* intermetallic ScZr$_3$Ru$_4$ (space group Pmmm): r²SCAN mean interband ε2 from 800 to 2500 nm 19
* hafnium silicide Hf$_2$Si (space group P6$_3$/mmc): r²SCAN mean interband ε2 from 800 to 2500 nm 51
* intermetallic Rh$_5$Ir$_4$Cu (space group P4/mmm): r²SCAN mean interband ε2 from 800 to 2500 nm 87
* La4NiIr3 (space group Pmm2): r²SCAN mean interband ε2 from 800 to 2500 nm 32
* CrHfN2 (space group R-3m): r²SCAN mean interband ε2 from 800 to 2500 nm 6.4
* intermetallic ScPtCu$_2$ (space group Pmmn): r²SCAN mean interband ε2 from 800 to 2500 nm 27
* strontium rhodium copper silicide SrRhCuSi$_2$ (space group I$\bar{4}$m2): r²SCAN mean interband ε2 from 800 to 2500 nm 29